Simulation summary

Compound, Functional, Remark, Result
"a-HfO₂–MgO (81 mol% HfO₂, 19 mol% MgO)", r2SCAN with HSE06's shift, a learned potential made the glass, theoretical Tauc gap 5.519 eV; n (λ = 633 nm) 2.037
"a-Al₂O₃–SiO₂–HfO₂–MgO (19.8 mol% Al₂O₃, 37.1 mol% SiO₂, 28.7 mol% HfO₂, 14.4 mol% MgO)", r2SCAN with HSE06's shift, a learned potential made the glass, theoretical Tauc gap 5.973 eV; n (λ = 633 nm) 1.732
amorphous Si61Ca20Al10Na9 oxide, r2SCAN with HSE06's shift, a learned potential made the glass, theoretical Tauc gap 6.506 eV; n (λ = 633 nm) 1.570
"a-Ta₂O₅–SiO₂–Al₂O₃ (42 mol% Ta₂O₅, 47.3 mol% SiO₂, 10.7 mol% Al₂O₃)", r2SCAN with HSE06's shift, a learned potential made the glass, theoretical Tauc gap 5.00 eV; n (λ = 633 nm) 1.824
amorphous Si23Ge13Te35Se29, r2SCAN with HSE06's shift, "a learned potential made the glass; this method failed a lab check: Tauc gap, between like materials", theoretical Tauc gap 1.204 eV
a-Ge₁₀Sb₁₇Te₇₃ (at.%), r2SCAN with HSE06's shift, "a learned potential made the glass; this method failed a lab check: Tauc gap, between like materials", theoretical Tauc gap 0.561 eV
amorphous Ge31Ga28Se41, r2SCAN with HSE06's shift, "a learned potential made the glass; this method failed a lab check: Tauc gap, between like materials", theoretical Tauc gap 0.891 eV
a-Si₀.₇₃Ba₀.₂₁Y₀.₀₆O₀.₅₄N₀.₈₁, r2SCAN with HSE06's shift, a learned potential made the glass, theoretical Tauc gap 4.416 eV; n (λ = 633 nm) 1.883
"a-B₂O₃–GeO₂–SiO₂ (22 mol% B₂O₃, 41.5 mol% GeO₂, 36.6 mol% SiO₂)", r2SCAN with HSE06's shift, a learned potential made the glass, theoretical Tauc gap 5.876 eV; n (λ = 633 nm) 1.518
"a-Al₂O₃–SiO₂–HfO₂ (43.9 mol% Al₂O₃, 46 mol% SiO₂, 10.1 mol% HfO₂)", r2SCAN with HSE06's shift, a learned potential made the glass, theoretical Tauc gap 5.952 eV; n (λ = 633 nm) 1.639
amorphous Hf85Y15 oxide, r2SCAN with HSE06's shift, a learned potential made the glass, theoretical Tauc gap 5.431 eV; n (λ = 633 nm) 2.080
amorphous Ga27Si19Sb8Te46, r2SCAN with HSE06's shift, "a learned potential made the glass; this method failed a lab check: Tauc gap, between like materials", theoretical Tauc gap 0.996 eV
a-Si₄₈Te₂₀Se₃₂ (at.%), r2SCAN with HSE06's shift, "a learned potential made the glass; this method failed a lab check: Tauc gap, between like materials", theoretical Tauc gap 1.582 eV
"a-HfO₂–Al₂O₃ (87 mol% HfO₂, 13 mol% Al₂O₃)", r2SCAN with HSE06's shift, a learned potential made the glass, theoretical Tauc gap 5.549 eV; n (λ = 633 nm) 2.021
"a-SiO₂–Y₂O₃ (80.2 mol% SiO₂, 19.8 mol% Y₂O₃)", r2SCAN with HSE06's shift, a learned potential made the glass, theoretical Tauc gap 6.475 eV; n (λ = 633 nm) 1.663
amorphous Si59Ge24Al17 oxide, r2SCAN with HSE06's shift, a learned potential made the glass, theoretical Tauc gap 5.730 eV; n (λ = 633 nm) 1.529